Calculated properties

## MgO(100)/FeCo(110) junction
r2SCAN+rVV10 results
remark: this method missed its lab check
out-of-plane static dielectric constant of the film: 9.81